{"compound": "ZnInON", "space_group": "Pca21", "method": "r2SCAN", "m_h* along c [mₑ]": 1.5, "m_h* (∥ a) [mₑ]": 1.8, "b-axis hole mass m_h,b [mₑ]": 5.2}
{"compound": "CrHfTaO6", "space_group": "P42nm", "method": "r²SCAN+U", "ab-plane hole mass [mₑ]": 5.9, "m_h* along c [mₑ]": 11}
{"compound": "LaY3Cr4O12", "space_group": "Pm", "method": "r²SCAN+U", "hole mass along an axis tilted 9° from [10−1] [mₑ]": 3.3, "b-axis hole mass m_h,b [mₑ]": 4.4, "hole mass along an axis tilted 12° from [101] [mₑ]": 5.2}
{"compound": "Ba5PdSe4", "space_group": "I4/mmm", "method": "r²SCAN+rVV10", "ab-plane hole mass [mₑ]": 0.19}
{"compound": "Li3IBr2", "space_group": "Cc", "method": "r²SCAN+rVV10", "hole effective mass at 6 degrees from the crystallographic c direction [mₑ]": 1.1, "hole effective mass at 6° from the normal to the bc plane [mₑ]": 11, "b-axis hole mass m_h,b [mₑ]": 47}
{"compound": "KTl3U2S6", "space_group": "C2/m", "method": "r²SCAN+rVV10", "b-axis hole mass m_h,b [mₑ]": 0.96, "m_h* along c [mₑ]": 38}
{"compound": "KAg3Se2", "space_group": "C2/m", "method": "r2SCAN", "b-axis hole mass m_h,b [mₑ]": 0.29, "m_h* (2° from c*) [mₑ]": 2.5, "hole effective mass m_h* at 2° from [100] [mₑ]": 6.6}
{"compound": "Na4CP2O7·2H2O", "space_group": "P-4", "method": "r²SCAN+rVV10", "ab-plane hole mass [mₑ]": 33, "m_h* along c [mₑ]": 5.9}
{"compound": "CaAgCuF6", "space_group": "P-31c", "method": "r2SCAN", "ab-plane hole mass [mₑ]": 4.0, "m_h* along c [mₑ]": 3.4}
{"compound": "AlNpO3", "space_group": "R-3c", "method": "r2SCAN", "ab-plane hole mass [mₑ]": 7.8}
{"compound": "Cs3MnI5", "space_group": "I4/mcm", "method": "r²SCAN+U+rVV10", "ab-plane hole mass [mₑ]": 4.0, "m_h* along c [mₑ]": 2.8}
{"compound": "AuSe4S2Br2", "space_group": "P-1", "method": "r²SCAN+rVV10", "hole mass along an axis tilted 19° from [1−10] [mₑ]": 1.2, "m_h* (15° from c*) [mₑ]": 3.5, "hole mass along an axis tilted 18° from [110] [mₑ]": 17}
{"compound": "Ra2AsI", "space_group": "R-3m", "method": "r²SCAN+rVV10", "ab-plane hole mass [mₑ]": 5.5, "m_h* along c [mₑ]": 15}
{"compound": "BaHgGeSe4", "space_group": "Ama2", "method": "r²SCAN+rVV10", "b-axis hole mass m_h,b [mₑ]": 0.40, "m_h* along c [mₑ]": 1.1, "m_h* (∥ a) [mₑ]": 2.9}
{"compound": "Sr2NiSbO6", "space_group": "I4/m", "method": "r²SCAN+U", "ab-plane hole mass [mₑ]": 1.7, "m_h* along c [mₑ]": 0.51}
{"compound": "MgBeSe2", "space_group": "Cm", "method": "r2SCAN", "b-axis hole mass m_h,b [mₑ]": 0.30, "m_h* (30° from c*) [mₑ]": 1.5, "hole effective mass m_h* at 30° from [100] [mₑ]": 9.0}
{"compound": "MgCo2(PO4)2", "space_group": "P21/c", "method": "r²SCAN+U", "hole effective mass at 22° from the normal to the bc plane [mₑ]": 23, "b-axis hole mass m_h,b [mₑ]": 25}
{"compound": "beta'-Mo9O26", "method": "r²SCAN+U", "m_h* along c [mₑ]": 0.10, "m_h* normal to the bc plane [mₑ]": 7.3}
{"compound": "BaCaAsH", "space_group": "P63mc", "method": "r²SCAN+rVV10", "ab-plane hole mass [mₑ]": 2.4, "m_h* along c [mₑ]": 1.6}
{"compound": "Ca3Fe6Sn2O16", "space_group": "Pm", "method": "r²SCAN+U", "b-axis hole mass m_h,b [mₑ]": 0.82}
{"compound": "Rb5Nb2S4Cl9", "space_group": "Immm", "method": "r²SCAN+rVV10", "m_h* (∥ a) [mₑ]": 0.85}
{"compound": "Pr2ZnGeO6", "space_group": "R-3", "method": "r2SCAN", "ab-plane hole mass [mₑ]": 1.8, "m_h* along c [mₑ]": 1.2}
{"compound": "Co2B2O5", "space_group": "P-1", "method": "r²SCAN+U", "m_h* (∥ a) [mₑ]": 4.0}
{"compound": "ScInO3", "space_group": "P63/mmc", "method": "r2SCAN", "ab-plane hole mass [mₑ]": 7.0, "m_h* along c [mₑ]": 0.85}
{"compound": "Li6Co2O7", "space_group": "P-1", "method": "r²SCAN+U", "hole mass along an axis tilted 17° from [10−1] [mₑ]": 2.1, "hole mass along an axis tilted 19° from [01−1] [mₑ]": 5.6, "hole mass along an axis tilted 7° from [111] [mₑ]": 7.1}
{"compound": "Cu4GeP10", "space_group": "R3m", "method": "r2SCAN", "ab-plane hole mass [mₑ]": 0.46, "m_h* along c [mₑ]": 0.63}
{"compound": "LiEuO2", "space_group": "Pnma", "method": "r2SCAN", "b-axis hole mass m_h,b [mₑ]": 1.1, "m_h* (∥ a) [mₑ]": 2.8, "m_h* along c [mₑ]": 5.8}
{"compound": "ScBe3As3", "space_group": "R-3", "method": "r2SCAN", "ab-plane hole mass [mₑ]": 0.23, "m_h* along c [mₑ]": 0.24}
{"compound": "RbCuC2", "space_group": "P42/mmc", "method": "r2SCAN", "ab-plane hole mass [mₑ]": 0.89}
{"compound": "BiIn2GaSe6", "space_group": "C2/c", "method": "r²SCAN+rVV10", "hole effective mass at 9° from the normal to the bc plane [mₑ]": 1.1, "hole effective mass at 9 degrees from the crystallographic c direction [mₑ]": 1.6, "b-axis hole mass m_h,b [mₑ]": 2.8}
{"compound": "C14H10ClNO3S", "space_group": "P-1", "method": "r²SCAN+rVV10", "effective mass of holes in the [110] direction [mₑ]": 2.3, "hole mass along an axis tilted 3° from [1−10] [mₑ]": 6.1}
{"compound": "KSi2O4(OH)", "space_group": "C2/m", "method": "r2SCAN", "m_h* (∥ a) [mₑ]": 13, "b-axis hole mass m_h,b [mₑ]": 17, "effective hole mass along the ab-plane normal [mₑ]": 38}